Computed values

When Sn4Co (P3121) is calculated with r²SCAN, the hull distance is 105 meV per atom, the cohesion energy is 3.45 eV/atom, the electronic DOS g(E_F) is 0.34 per eV per atom, the band-structure Sommerfeld coefficient γ_band is 4.05 mJ/(mol K²), the calculated density is 7.97 g/cc and the spin-orbit-corrected formation energy per atom is 0.108 eV/atom. When SrCu2O3 (Cmmm) is calculated with r²SCAN, the constant-volume heat capacity (Cv, 50 K) is 22.8 J/(mol K), the constant-volume heat capacity (Cv, 100 K) is 61.2 J/(mol K), the constant-volume heat capacity (Cv, 200 K) is 105.0 J/(mol K), the constant-volume heat capacity (Cv, 298 K) is 124.2 J/(mol K), the constant-volume heat capacity (Cv, 600 K) is 142.2 J/(mol K) and the constant-volume heat capacity (Cv, 1000 K) is 147.0 J/(mol K). We ran r2SCAN+rVV10 on ordered AuTe0.5S0.5 (Cm) and found that its vib. entropy (50 K) is 18.4 J/(mol K), its vib. entropy (100 K) is 38.2 J/(mol K), its vib. entropy (200 K) is 66.0 J/(mol K), its vib. entropy (298 K) is 84.4 J/(mol K), its vib. entropy (600 K) is 118.2 J/(mol K) and its vib. entropy (1000 K) is 143.6 J/(mol K). We ran PBEsol+DMFT on Hf2NbS5Te (P3m1) and found that its electronic heat capacity coefficient is 9.099 mJ/(mol K²). We ran r²SCAN on La3Cu2Au3 (Cmcm) and found that its hull distance is 31 meV per atom, its cohesion energy is 4.38 eV/atom, its electronic DOS g(E_F) is 0.72 per eV per atom, its band-structure Sommerfeld coefficient γ_band is 13.60 mJ/(mol K²), its calculated density is 9.95 g/cc and its spin-orbit-corrected formation energy per atom is -0.670 eV/atom. We ran r2SCAN+U on Na2CaVO9P2 (Pnma) and found that its constant-volume heat capacity (Cv, 50 K) is 33 J/(mol K), its constant-volume heat capacity (Cv, 100 K) is 110 J/(mol K), its constant-volume heat capacity (Cv, 200 K) is 206 J/(mol K), its constant-volume heat capacity (Cv, 298 K) is 258 J/(mol K), its constant-volume heat capacity (Cv, 600 K) is 330 J/(mol K) and its constant-volume heat capacity (Cv, 1000 K) is 356 J/(mol K). We ran r²SCAN on PbSn2SiO8 (C2/m) and found that its lowest zone-center optical phonon frequency (negative if imaginary) is 94.77 cm^-1, its α_V/3 (300 K) is 5.284 10⁻⁶/K, its heat-capacity-weighted average of the mode Grüneisen parameters at room temperature is 1.156, its constant-pressure heat capacity at room temperature is 217.3 J/(mol K) and its entropy (298.15 K) is 202.1 J/(mol K). We ran r²SCAN on thenardite (Na2SO4) (Fddd) and found that its vib. entropy (50 K) is 11.2 J/(mol K), its vib. entropy (100 K) is 42.0 J/(mol K), its vib. entropy (200 K) is 100.1 J/(mol K), its vib. entropy (298 K) is 144.9 J/(mol K), its vib. entropy (600 K) is 242.2 J/(mol K) and its vib. entropy (1000 K) is 324.1 J/(mol K). As measured, it has a standard entropy of 149.6 J/(mol K) (V). When AuMnSb2 (Pm) is calculated with r²SCAN, the hull distance is 117 meV per atom, the cohesion energy is 2.99 eV/atom, the electronic DOS g(E_F) is 0.43 per eV per atom, the band-structure Sommerfeld coefficient γ_band is 4.04 mJ/(mol K²), the calculated density is 9.36 g/cc and the spin-orbit-corrected formation energy per atom is -0.060 eV/atom. We ran r2SCAN+rVV10 on PdLa2Sb2 (P63mc) and found that its hull distance is 1 meV per atom, its cohesion energy is 5.06 eV/atom, its electronic DOS g(E_F) is 0.11 per eV per atom, its band-structure Sommerfeld coefficient γ_band is 1.30 mJ/(mol K²), its calculated density is 7.18 g/cc and its spin-orbit-corrected formation energy per atom is -1.365 eV/atom. We ran r²SCAN on BiZnSr2N (P4/mmm) and found that its hull distance is 120 meV per atom, its cohesion energy is 3.14 eV/atom, its electronic DOS g(E_F) is 0.16 per eV per atom, its band-structure Sommerfeld coefficient γ_band is 1.85 mJ/(mol K²), its calculated density is 6.36 g/cc and its spin-orbit-corrected formation energy per atom is -0.713 eV/atom. We ran r²SCAN on Ag3Cu2Sr (P6/mmm) and found that its hull distance is 73 meV per atom, its cohesion energy is 3.12 eV/atom, its electronic DOS g(E_F) is 0.40 per eV per atom, its band-structure Sommerfeld coefficient γ_band is 5.64 mJ/(mol K²) and its calculated density is 7.72 g/cc. We ran r²SCAN on Mn2CoS4 (C2/m) and found that its hull distance is 89 meV per atom, its cohesion energy is 4.03 eV/atom, its electronic DOS g(E_F) is 0.38 per eV per atom, its band-structure Sommerfeld coefficient γ_band is 6.23 mJ/(mol K²) and its calculated density is 4.28 g/cc. When Ca2IrSi (R3m) is calculated with r2SCAN+rVV10, the hull distance is 61 meV per atom, the cohesion energy is 4.85 eV/atom, the electronic DOS g(E_F) is 0.75 per eV per atom, the band-structure Sommerfeld coefficient γ_band is 7.04 mJ/(mol K²), the calculated density is 4.54 g/cc and the spin-orbit-corrected formation energy per atom is -0.632 eV/atom. When Zn2CdMgSe4 (I-42m) is calculated with r2SCAN+rVV10, the constant-volume heat capacity (Cv, 50 K) is 69.6 J/(mol K), the constant-volume heat capacity (Cv, 100 K) is 131.2 J/(mol K), the constant-volume heat capacity (Cv, 200 K) is 176.0 J/(mol K), the constant-volume heat capacity (Cv, 298 K) is 188.0 J/(mol K), the constant-volume heat capacity (Cv, 600 K) is 196.8 J/(mol K) and the constant-volume heat capacity (Cv, 1000 K) is 198.4 J/(mol K). When Al5AuNi2 (P2) is calculated with PBEsol+DMFT, the electronic heat capacity coefficient is 6.168 mJ/(mol K²).